DFT results

Calculations on Cs$_2$PtH$_4$ [P4$_2$/mnm, tetragonal] with r2SCAN+rVV10 yield a unit cell volume (14 atoms) of 323.7 Å³.

Calculations on Al$_4$GeS$_7$ [Pmn2$_1$, orthorhombic] with r2SCANh yield a unit cell volume (24 atoms) of 571.9 Å³.